{"formula": "monoclinic Yb₂IrGe₂", "sg": "C2/m, no. 12", "xc": "DFT-r2SCAN", "nearest neighbours (Ir–Ge) [Å]": 2.46, "nearest neighbours (Yb–Ge) [Å]": 2.99}